[r²SCAN+D3(BJ)-ATM] Rb₃K₃OTe₂ (space group Fmm2): conventional cell volume = 1252 Å³, number of formula units Z = 4
[DFT-r2SCAN] SrCaTi₂O₆ (space group P4/mmm): conventional cell volume = 117.4 Å³, number of formula units Z = 1